DFT results

At the PET-OMAD-S (machine-learned potential) level, NaAuSe2 (C2/m) shows a unit cell volume (Z = 2) of 204.8 Å³.

According to r2SCAN+rVV10, C26H18Br2N2Ni (P-1) has a unit-cell volume (49 atoms) of 538.5 Å³.

According to GGA-PBEsol, RbMgCl3 (Pm-3m) has a unit cell volume of 122.8 Å³, a number of atoms in the cell of 5 and a volume per atom of 24.55 Å³.

At the r²SCAN level, α-SnO (P4/nmm) shows a unit cell volume of 71.88 Å³ and a number of formula units Z of 2.

At the r²SCAN level, Ti12Sn3Bi (Pmmm) shows a unit cell volume of 294.7 Å³, a number of formula units Z of 1 and a volume per atom of 18.42 Å³.

At the SevenNet-l3i5 (machine-learned potential) level, MgCd3O4 (Cmmm) shows a conventional cell volume (16 atoms) of 203.7 Å³ and a volume per atom of 12.73 Å³.

At the GGA-PBEsol level, MoAs2 (C2/m) shows a volume of the unit cell of 199.2 Å³ and a number of atoms in the cell of 12.

At the r2SCANh level, ordered In0.75Al0.25P (P-43m) shows a unit cell volume of 193.0 Å³ and a number of atoms in the cell of 8.

At the r²SCAN level, K2Si4O9 (P-1) shows a unit cell volume (60 atoms) of 1046 Å³.

According to rev-vdW-DF2, YNiPb (P63/mmc) has a unit-cell volume (Z = 2) of 126.7 Å³ and a volume per atom of 21.12 Å³.

At the r²SCAN level, CeRu2B2 (Fddd) shows a cell volume of 585.6 Å³ and a number of formula units Z of 8.

At the r²SCAN level, NbFeRuAl (P4/nmm) shows a cell volume V of 109.3 Å³ and a number of formula units Z of 2.